Compound & Space group & Case & Functional & Remark & Result \\
\hline
BaIn2Al & Cmcm & - & DFT-r2SCAN & - & volume 29.6 Å³/atom \\
palladium ditelluride/ML WSSe (Se side down) junction & - & - & r2SCAN+rVV10 & - & unrelaxed work of separation 0.284 J/m²; spacing 3.544 Å; work function of the contact 4.798 eV; change of vacuum level on adding the sheet 0.578 eV \\
GeSiSe3 & C2/m & - & vdW-DF3-opt2 & - & volume 24.7 Å³/atom \\
TiAl6 & C2/m & neutral Ti vacancy (VTi), 56-atom cell, Ti-rich & DFT-PBEsol & - & formation energy 1.84 eV \\
YSc2Pd3 & P4/mmm & -0.8% biaxial strain in the (001) plane & TASK & - & theoretical band gap 0.00 eV \\
Ga3P2As & P3m1 & +1.5% biaxial strain in the (0001) plane & MACE-MPA-0+D3(BJ) (machine-learned potential) & - & energy relative to the unstrained cell 4.967 meV/atom; mean in-plane stress, positive in tension 2.466 GPa \\
Tl3NdY2Se6 & C2/m & - & r2SCAN+rVV10 shifted to the HSE06 gap & 4f levels left out & theoretical onset above band gap 1.05 eV; onset of direct absorption at 10 per μm 3.45 eV; direct absorption at 589 nm 0.00 per μm; efficiency of an ideal solar cell 0.5 μm thick by direct absorption 4.5 % \\
NaBaTbWO6 & F-43m & - & r2SCAN shifted to the HSE06 gap & 4f levels left out & refractive index at long wavelengths 2.04; electronic permittivity 4.16; refractive index at 589 nm 2.10; Abbe number 24; onset of direct absorption at 1 per μm 4.36 eV; theoretical onset above band gap 0.45 eV \\
CuAlSeS & I212121 & interstitial H atom (H_i) & r2SCAN with HSE06 band edges & - & zero phonon line (electron capture at charge 0) 1.50 eV; relaxation energy (electron capture at charge 0) 0.80 eV; emission peak if radiative (electron capture at charge 0) 0.69 eV; emission width at 300 K (electron capture at charge 0) 0.53 eV \\
La2Fe2Ga & Immm & - & DFT-r2SCAN & - & states at the Fermi level per eV per atom of its element (La 5d) 0.62; states at the Fermi level per eV per atom of its element (La 4f) 0.077; states at the Fermi level per eV per atom of its element (Fe 3d) 0.73; states at the Fermi level per eV per atom of its element (Ga 4s) 0.019; states at the Fermi level per eV per atom of its element (Ga 4p) 0.34 \\
stannite Cu2ZnSiTe4 & I-42m & Zn vacancy, in the growth that favours it most & r2SCAN+rVV10 with HSE06 band edges & further charges may be stable & formation energy with Fermi level at valence band top (charge 0) 1.10 eV; formation energy with Fermi level at valence band top (charge -1) 1.14 eV; formation energy with Fermi level at valence band top (charge -2) 1.29 eV \\
Sc2ZrTiN4 & P2/m & - & DFT-r2SCAN & - & states at the Fermi level per eV per atom of its element (Sc 3d) 0.25; states at the Fermi level per eV per atom of its element (Zr 4d) 0.39; states at the Fermi level per eV per atom of its element (Ti 3d) 0.98; states at the Fermi level per eV per atom of its element (N 2p) 0.089 \\
Li3MnAl3O7 & R3m & - & DFT-HSE06 & - & volume 8.5 Å³/atom \\
Ru3Ga2B2 & Cmmm & - & TM & - & volume 11.3 Å³/atom \\
AcPtI & P-3m1 & - & HSE06 with spin-orbit coupling where it matters, averaged at 300 K, over all directions & - & mean hole mass in HSE06 1.10 mₑ \\
Eu4OBr6 & P63mc & - & r2SCAN+rVV10 & - & other spins edge below the valence band top 3.86 eV; other spins edge above the conduction band bottom 0.46 eV \\